At the DFT-r2SCAN level, InGa₃AlN₅ [R3m, #160] (+1.6% biaxial strain in the (0001) plane) shows a lowest zone-center optical phonon frequency (negative if imaginary) of 70.39 cm⁻¹. At the DFT-r2SCAN level, indium fluoride [Pm3̄m, #221] shows an electron effective mass m* of 0.44 m_0. At the DFT-r2SCAN level, TiFePt₆ [P4/mmm, #123] shows a maximum sphere-projected spin moment of 3.64 μ_B. According to r2SCAN with HSE06 band edges, Cr on Ta's site in wolframite InTaO4 [P2/c] (remark: further charges may be stable) has a no. of unpaired electrons for defect charge +1 of 0.00, a no. of unpaired electrons for defect charge 0 of 1, a no. of unpaired electrons for defect charge -1 of 2 and a no. of unpaired electrons for defect charge -2 of 3. According to DFT-r2SCAN, Fr₃RbTe₂O₈ [P3̄m1, #164] has a Bader partial charge averaged over Fr sites of 0.90 e, a Bader partial charge averaged over Rb sites of 0.90 e, a Bader partial charge averaged over Te sites of 3.10 e and a Bader partial charge averaged over O sites of -1.23 e. At the DFT-r2SCAN level, Li3DySb2 [P-3m1] shows an onset of interband transitions of 1.14 eV, an opaque-surface solar absorptance α_sol of 59 %, a T_lum (film thickness 10 nm) of 31 %, a width of the photon-energy range with hyperbolic dispersion of 0.00 eV and an average imaginary part of the interband relative permittivity (800–2500 nm) of 2.2. According to DFT-r2SCAN, PbBiVO₅ [P1̄, #2] has a single-crystal elastic constant C24 of 0.3 GPa, a single-crystal elastic constant C25 of 11.5 GPa, a single-crystal elastic constant C26 of -5.4 GPa, a single-crystal elastic constant C34 of -6.7 GPa, a single-crystal elastic constant C35 of -18.1 GPa and a single-crystal elastic constant C36 of 13.3 GPa. At the DFT-r2SCAN level, Fe₂Ni₅Pd₂ [C2/m, #12] shows an average volume per atom of 11.9 Å³ per atom. At the r2SCAN+U+rVV10 level, Tl₄VBr₇ [C2/m, #12] shows an electron DOS effective mass of 9.6 m_0, a CB effective density of states at 300 K of 7.5e+20 per cm³, a splitting between the lowest CB and the next like-spin CB of 0.97 eV, an effective mass (holes) of 1.1 m_0, a hole DOS effective mass of 1.7 m_0 and a valence-band effective DOS at 300 K of 5.5e+19 per cm³. According to DFT-r2SCAN, Ta₂Ni₃S₈ [Pbam, #55] has a single-crystal elastic constant C11 of 44.7 GPa, a single-crystal elastic constant C12 of 14.6 GPa, a single-crystal elastic constant C13 of 11.8 GPa, a single-crystal elastic constant C22 of 68.8 GPa, a single-crystal elastic constant C23 of 15.5 GPa and a single-crystal elastic constant C33 of 188 GPa. According to r2SCAN+rVV10, the (101̄) MgCdTe₂ surface [Pm, #6] (terminated by a half-occupied layer of Cd over Te and, on the other side, terminated by a half-occupied layer of Cd over 2 Te) has a mean surface excess energy per unit area of 0.36 J m-2, an offset of the empty surface band minimum below the bulk CBM of 0.25 eV and a mean direction-averaged surface stress (tensile positive) of 0.1 N/m. According to r2SCAN + SOC, p-type carriers in RbCd(CO₃)F [P6̄m2, #187] (remark: The holes are so heavy that they may hop rather than move in bands, which the calculation assumes) has a largest ratio of power factor to scattering time at 300 K of 14 ×10¹⁰ W/(m K² s), a largest ratio of power factor to scattering time at 600 K of 24 ×10¹⁰ W/(m K² s) and a largest ratio of power factor to scattering time at 900 K of 24 ×10¹⁰ W/(m K² s). At the r2SCAN+rVV10 with HSE06 band edges level, interstitial tellurium in Mg₂TeSe [P3m1, #156] (in the growth that favours it most) shows a midgap formation energy of 2.03 eV. According to DFT-r2SCAN, LaRhAuGe₂ [P4/nmm, #129] has an imaginary part of the dielectric constant due to interband transitions at 3 eV of 10 and an imaginary part of the dielectric constant due to interband transitions at 5 eV of 8.4. At the DFT-r2SCAN level, TaRh₂ [C2/m, #12] shows a ħω_p (intraband, unscreened) of 3.97 eV, a smallest principal value of unscreened ħω_p of 3.27 eV, a position of the lowest plasmon resonance of 10.37 eV, an opaque-surface solar absorptance α_sol of 41 %, a T_lum (film thickness 10 nm) of 14 % and a width of the photon-energy range with hyperbolic dispersion of 0.00 eV. At the r2SCAN with HSE06 band edges level, a lanthanum-for-barium substitution in Ba₂SrWO₆ [R3̄, #148] (remark: further charges may be stable) shows a zero-phonon energy for hole capture at a centre of charge 0 of 3.83 eV, a lattice reorganization energy λ (h⁺ capture, initial q = 0) of 0.92 eV, an average phonon energy for hole capture in charge state 0 of 74 meV, a lower-bound estimate of the Huang–Rhys parameter S for hole trapping in charge state 0 of 12.4, a classical hole capture barrier (q = 0) of 2.31 eV and a luminescence band maximum for radiative capture of a hole by the defect with charge 0 of 2.91 eV.